DFT results

Crystal & Space group & Functional & Remark & Result \\
\hline
ScAgSr$_{4}$Te$_{2}$O$_{12}$ & P$\bar{1}$ & r2SCAN & - & magnetic moment 0.00 μB/formula unit \\
cristobalite-type boron arsenate & I$\bar{4}$ & r²SCAN+rVV10 & - & net magnetic moment 0.00 μB/formula unit \\
NaCdP & Pnma & HSE06+D3 & - & magnetic moment per formula unit 0.00 μB \\
Nb$_{2}$TiTe$_{6}$ & R$\bar{3}$ & vdW-DF-cx & - & magnetic moment 0.00 μB per formula unit \\
Al$_{4}$NiCo$_{3}$ & P3m1 & LDA & another spin order may be lower & total magnetic moment 3.58 μB/formula unit \\
ScThI6 & P-31m & r²SCAN+rVV10 & - & total magnetic moment per formula unit 0.00 μB \\
NiWO$_{4}$ (nickel tungstate) & P$\bar{4}$2$_{1}$m & r²SCAN+U & - & total magnetic moment 0.00 μB/formula unit \\
Mn$_{2}$NiLiF$_{7}$ & Imma & r²SCAN+U & the magnetic order is undecided & total spin moment per formula unit 0.00 μB \\
NiCo & P4/mmm & r2SCAN & - & total spin moment per formula unit 2.53 μB \\
ZnBaLi$_{4}$ & P$\bar{6}$m2 & r2SCAN & - & magnetic moment 0.00 μB/formula unit \\
Ga$_{2}$Mn$_{3}$Lu$_{3}$Si & P$\bar{6}$2m & r2SCAN & - & total spin moment 0.00 μB/formula unit \\
RbInTe2 & I4/mcm & HSE06+D3 & - & magnetic moment 0.00 μB per formula unit \\
V$_{2}$F$_{7}$ & C2/c & r²SCAN+U & - & net magnetic moment 0.00 μB per formula unit \\
TbNiGa2 & Cmmm, No. 65 & PBE & 4f moments left out & magnetic moment 0.00 μB per formula unit \\
AcPt2Pb & Pmma & r²SCAN+rVV10 & - & net moment per formula unit 0.00 μB \\
SnVS$_{3}$Se & P3m1 & LDA & another spin order may be lower & magnetic moment 1.02 μB per formula unit \\